VCo2Pt3 intermetallic (Cmmm)
functional: DFT (r2SCAN)
electrons per atom (filled shells, V 3d): 3.8
band centre from the Fermi level (filled shells, V 3d): -2.47 eV
electrons per atom (filled shells, Co 3d): 7.6
band centre from the Fermi level (filled shells, Co 3d): -2.73 eV
electrons per atom (filled shells, Pt 5d): 8.9
band centre from the Fermi level (filled shells, Pt 5d): -4.13 eV

LaSn (Cmcm)
functional: DFT (r2SCAN)
electrons per atom (filled shells, La 5d): 2.2
band centre from the Fermi level (filled shells, La 5d): -1.61 eV
electrons per atom (filled shells, La 4f): 0.1
band centre from the Fermi level (filled shells, La 4f): -1.45 eV
electrons per atom (filled shells, Sn 5s): 1.4
band centre from the Fermi level (filled shells, Sn 5s): -7.24 eV

C7H3Li2NO4 (C2/c)
functional: r2SCAN+rVV10
electrons per atom (filled shells, C 2p): 2.5
band centre from the valence band top (filled shells, C 2p): -4.95 eV
electrons per atom (filled shells, O 2p): 4.8
band centre from the valence band top (filled shells, O 2p): -2.62 eV
electrons per atom (filled shells, N 2p): 3.7
band centre from the valence band top (filled shells, N 2p): -3.65 eV

BaFe(PO4)(OH) (P212121)
functional: r2SCAN+U
electrons per atom (filled shells, P 3p): 1.1
band centre from the valence band top (filled shells, P 3p): -6.41 eV
electrons per atom (filled shells, O 2p): 5.2
band centre from the valence band top (filled shells, O 2p): -4.12 eV

YNi2RhGa4 intermetallic (R-3m)
functional: DFT (r2SCAN)
electrons per atom (filled shells, Ga 4s): 1.1
band centre from the Fermi level (filled shells, Ga 4s): -7.16 eV
electrons per atom (filled shells, Ga 4p): 2.3
band centre from the Fermi level (filled shells, Ga 4p): -3.77 eV

lanthanum silver tin silicide LaAg2SnSi (I4mm)
functional: DFT (r2SCAN)
electrons per atom (filled shells, La 5d): 2.2
band centre from the Fermi level (filled shells, La 5d): -2.40 eV
electrons per atom (filled shells, La 4f): 0.2
band centre from the Fermi level (filled shells, La 4f): -1.66 eV
electrons per atom (filled shells, Ag 4d): 9.7
band centre from the Fermi level (filled shells, Ag 4d): -5.37 eV

rubidium niobium tungsten oxide RbNbWO6 (Imma)
functional: DFT (r2SCAN)
electrons per atom (filled shells, O 2p): 4.9
band centre from the valence band top (filled shells, O 2p): -2.18 eV

barium manganese gallium fluoride BaMnGaF7 (C2/c)
functional: r2SCAN+U
electrons per atom (filled shells, Ba 5p): 5.9
band centre from the valence band top (filled shells, Ba 5p): -11.16 eV
electrons per atom (filled shells, Mn 3d): 5.1
band centre from the valence band top (filled shells, Mn 3d): -1.95 eV
electrons per atom (filled shells, Ga 4s): 0.4
band centre from the valence band top (filled shells, Ga 4s): -7.64 eV